Simulation summary

Task: estimate the DFT (PBEsol) result for Cu5Ir [Amm2].
Answer: unit cell volume 143.2 Å³ and number of atoms in the cell 12

Q: What does DFT (r2SCAN) give for In5N2Sb3 [Imm2]?
A: The unit cell volume is 514.0 Å³ and the number of formula units Z is 2.

Q: What does r²SCAN+rVV10 give for SrBr2 [Pnma]?
A: The unit cell volume (Z = 4) is 409.0 Å³.

Task: estimate the r²SCAN+rVV10 result for NaBiPo2 [R-3m].
Answer: unit cell volume (hexagonal axes, 12 atoms) 415.1 Å³

Q: What does DFT (PBE) give for Ta2Nb4Mn6Ni [R-3m]?
A: The unit cell volume (hexagonal axes, 39 atoms) is 553.8 Å³.

Q: What does PET-OMAD-S (machine-learned potential) give for α-Sn [Fd-3m]?
A: The unit cell volume is 278.4 Å³ and the number of atoms in the cell is 8.

Task: estimate the DFT (r2SCAN) result for Hf5VRh4 [P4/mmm].
Answer: unit cell volume (10 atoms) 173.7 Å³ and volume per atom 17.37 Å³

Task: estimate the PBE+D3(BJ) result for BiSbSe2Te [R3m].
Answer: unit cell volume (hexagonal axes, Z = 3) 433.3 Å³

Q: What does DFT (PBEsol) give for C14H18Br2I2N2 [P-1]?
A: The unit cell volume is 494.0 Å³ and the number of atoms in the cell is 38.

Task: estimate the rev-vdW-DF2 result for Sr4Ca2Se3Cl6 [P31m].
Answer: unit cell volume 427.2 Å³ and number of atoms in the cell 15

Task: estimate the PET-MAD-S 1.6 (machine-learned potential) result for W3SeO12 [Pmm2].
Answer: unit cell volume 216.6 Å³ and number of formula units Z 1

Q: What does GFN1-xTB (tight binding) give for SiGe [P63/mmc]?
A: The unit cell volume is 74.34 Å³ and the number of formula units Z is 2.

Q: What does SOGGA give for MgNb2Si2 [P4/mbm]?
A: The unit cell volume is 156.6 Å³ and the number of formula units Z is 2.

Task: estimate the SevenNet-0 (machine-learned potential) result for NaLaZr2O6 [Fm-3m].
Answer: unit cell volume (Z = 4) 578.2 Å³ and volume per atom 14.46 Å³

Task: estimate the DFT (PBEsol) result for ReNiSn [P-42m].
Answer: unit cell volume (Z = 4) 197.0 Å³

Task: estimate the r²SCAN+U result for CaTi2O4 [Cmcm].
Answer: unit cell volume 309.7 Å³ and number of formula units Z 4

Q: What does DFT (PBEsol) give for Pd2CuSn4 [R-3m]?
A: The unit cell volume (hexagonal axes) is 429.3 Å³, the number of atoms in the cell is 21 and the volume per atom is 20.44 Å³.

Task: estimate the DFT (PBEsol) result for Sc5BiSe4 [Immm].
Answer: unit cell volume (20 atoms) 418.9 Å³

Task: estimate the DFT-LDA result for Zn7SeTe6 [R3m].
Answer: unit cell volume (hexagonal axes) 1115 Å³ and number of formula units Z 3

Q: What does DFT (PBE) give for Ca7Ni4Ge13 [P4/m]?
A: The unit cell volume (24 atoms) is 468.5 Å³ and the volume per atom is 19.52 Å³.

Q: What does DFT (PBEsol) give for ScMgPtIn [F-43m]?
A: The unit cell volume (16 atoms) is 286.1 Å³ and the volume per atom is 17.88 Å³.

Q: What does DFT (r2SCAN) give for Na3GaNp3S8 [R-3m]?
A: The unit cell volume (hexagonal axes, Z = 3) is 1088 Å³ and the volume per atom is 24.17 Å³.

Task: estimate the WC result for SrMgZnGa2 [I-4m2].
Answer: unit cell volume (Z = 2) 213.6 Å³ and volume per atom 21.36 Å³

Q: What does r²SCAN+rVV10 give for CoVSe4 [Pmn21]?
A: The unit cell volume (24 atoms) is 465.4 Å³.